DFT (r2SCAN) predicts that Hf₃CBi (space group Cmcm, #63) has a magnetic moment of 0.00 μB/formula unit. DFT (r2SCAN) gives AlMg₃P₃ (space group P2/m, #10) a magnetic moment of 0.00 μB/formula unit. DFT (r2SCAN) predicts that NiSr₂H₄ (space group Pnma, #62) has a magnetic moment of 0.00 μB/formula unit. DFT (r2SCAN) predicts that VTa₆SiC₄ (space group P-6m2, #187) (remark: another spin order may be lower) has a magnetic moment of 2.32 μB/formula unit. rVV10 predicts that Ti2VMoSe8 (space group Cm) (remark: another spin order may be lower) has a magnetic moment of 1.08 μB/formula unit. PBE+U predicts that Fe₄La₂Sr₂O₁₁ (space group Amm2, #38) has a magnetic moment of 0.00 μB/formula unit. DFT (LDA) predicts that Ni₄PtCo₂Mn (space group P4/mmm, #123) (remark: another spin order may be lower) has a magnetic moment of 7.57 μB/formula unit. DFT (r2SCAN) gives strontium hexafluorogermanate (space group R-3m, #166) a magnetic moment of 0.00 μB/formula unit.